DFT results

MACE-MPA-0 (machine-learned potential) run on AlRu3 (space group Fm-3m) finished: atomic volume = 14 A^3/atom
r2SCAN, for the best-conducting or the mean polarisation run on Li2PdSn (space group Fm-3m) finished: energy ħω_pl of the lowest plasma resonance (highest-conductivity or mean polarisation) = 5.83 eV